First-principles data

Crystal, Space group, Theory, Result
rhombohedral As2CdSn2, No. 166, r2SCAN+rVV10, unit cell volume (hexagonal axes) 740.7 Å³; number of formula units Z 6
tetragonal Ir5Sc4Y, No. 123, SevenNet-l3i5 (machine-learned potential), unit cell volume (10 atoms) 175.7 Å³
hexagonal NbS2, No. 187, r2SCAN+rVV10, conventional cell volume (3 atoms) 64.17 Å³; volume per atom 21.39 Å³
tetragonal Al4Cu2NiPt, No. 123, MACE-MPA-0 (machine-learned potential), unit cell volume (Z = 1) 105.2 Å³
tetragonal Au2Y, No. 139, MACE-MPA-0 (machine-learned potential), volume of the unit cell (6 atoms) 129.2 Å³
monoclinic Ag2STe, No. 8, r2SCAN+rVV10, volume of the conventional unit cell 186.5 Å³; number of formula units Z 2
monoclinic B2CrFeO6, No. 14, r2SCAN+rVV10, volume of the unit cell (Z = 2) 174.2 Å³
tetragonal Ge2Pt2Th, No. 129, r2SCAN+D3(BJ), unit-cell volume 187.9 Å³; number of atoms in the cell 10
monoclinic CrMgO6Si2, No. 15, r2SCAN+U, unit cell volume (40 atoms) 436.0 Å³
B3 MgS, -, AM05, unit-cell volume (Z = 4) 182.0 Å³; volume per atom 22.75 Å³
orthorhombic Ge2Ir, No. 58, HSE12s, unit cell volume (Z = 2) 101.2 Å³
orthorhombic CrS3Y, No. 62, r2SCAN+rVV10, volume of the conventional unit cell (Z = 4) 376.8 Å³; volume per atom 18.84 Å³
rhombohedral Ca2LaS6U, No. 146, r2SCAN+rVV10, unit-cell volume (hexagonal axes) 794.7 Å³; number of formula units Z 3
Cu2MgSiS4, Pmn21, PBE, unit cell volume 305.0 Å³; number of atoms in the cell 16
tetragonal MgO2Zn, No. 129, PBEsol, conventional cell volume 76.36 Å³; number of formula units Z 2; volume per atom 9.545 Å³
Pd2InSn, P4/mmm, PBEsol, volume of the unit cell 70.16 Å³; number of atoms in the cell 4
tetragonal InLiSe2, No. 115, r2SCAN50, unit cell volume (Z = 1) 101.2 Å³
rhombohedral HfO6Pb2Ti, No. 160, PBEsol, volume of the conventional unit cell (hexagonal axes) 393.1 Å³; number of formula units Z 3
orthorhombic CoFe2Ni, No. 22, PET-OMat-S (machine-learned potential), unit cell volume (16 atoms) 180.7 Å³; volume per atom 11.29 Å³
rhombohedral AlInO3, No. 161, LDA, unit-cell volume (hexagonal axes) 298.9 Å³; number of formula units Z 6; volume per atom 9.963 Å³
trigonal CoFe3NiPt, No. 156, EAM (force field), unit cell volume 68.75 Å³; number of atoms in the cell 6; volume per atom 11.46 Å³
tetragonal SnTiY, No. 129, LDA, volume of the conventional unit cell 134.8 Å³; number of formula units Z 2
monoclinic AlMo2W3, No. 8, SevenNet-0 (machine-learned potential), cell volume 190.8 Å³; number of formula units Z 2; volume per atom 15.90 Å³
MoO3·H2O, P21, r2SCAN+D4, unit cell volume (Z = 2) 145.0 Å³